Computed values

Zr2Cd3 in I4/mmm
functional: r2SCAN meta-GGA
remark: the magnetic order is undecided
total magnetic moment per formula unit: 1.46 μB

BiCu3O2(SeO3)2I in Pmmn
functional: r2SCAN+rVV10
total magnetic moment per formula unit: 3.0 μB

CsBi(SeO4)2 in P-3
functional: r2SCAN meta-GGA
total magnetic moment per formula unit: 0.00 μB

MnZnSb in P2_1/m
functional: r2SCAN meta-GGA
total magnetic moment per formula unit: 0.00 μB

LaBi4CrV5W3O32 in P1
functional: r2SCAN+rVV10
total magnetic moment per formula unit: 0.00 μB

Y2Sb6Si2B9N9Te6 in P3
functional: r2SCAN+D4
total magnetic moment per formula unit: 0.00 μB

Fe2NiPt4In in Fmmm
functional: r2SCAN meta-GGA
remark: another spin order may be lower
total magnetic moment per formula unit: 8.34 μB

La2S3 in Pnma
functional: r2SCAN meta-GGA
total magnetic moment per formula unit: 0.00 μB

Pd3Co2AgIn2 in R3m
functional: HSE06 hybrid DFT
remark: another spin order may be lower
total magnetic moment per formula unit: 5.14 μB

AgS2 in Pnnm
functional: DFT (PBE)
total magnetic moment per formula unit: 0.00 μB

Cs4Rb2Se3 in P42/mnm
functional: DFT (PBE)
total magnetic moment per formula unit: 0.00 μB

LuV6S8 in P2/c
functional: r2SCAN meta-GGA
total magnetic moment per formula unit: 0.17 μB